Calculations on chalcopyrite CuBTe2 (carriers: holes) with PBEsol, with HSE06's band energies yield a hole mobility μh along the most favorable axis, calculated with full matrix elements of 5900 cm²/(V s), a basal-plane hole mobility (tetragonal, trigonal or hexagonal crystal) of 4100 cm²/(V s), a μh along c (tetragonal, trigonal or hexagonal) of 5900 cm²/(V s), a density-of-states-mass-weighted hole mobility of 820 cm²/(V s), a hole transport relaxation time τh of 840 fs and a magnitude of the thermoelectric power α for hole doping of 10¹⁸ cm⁻³ within that model of 280 μV K⁻¹.